Computed values

InGaSTe (space group P-3m1) by vdW-DF3-opt2 -> unit cell volume 225.0 Å³, number of formula units Z 2, volume per atom 28.12 Å³
LaBN2 (space group R-3m) by PET-MAD-S 1.6 (machine-learned potential) -> unit cell volume (hexagonal axes) 200.0 Å³, number of formula units Z 3
NbW3S3Se5 (space group Cm) by GFN1-xTB (tight binding) -> unit-cell volume 426.7 Å³, number of formula units Z 2
CsGaTe2 (space group I-42d) by DFT-r2SCAN -> unit-cell volume (16 atoms) 641.9 Å³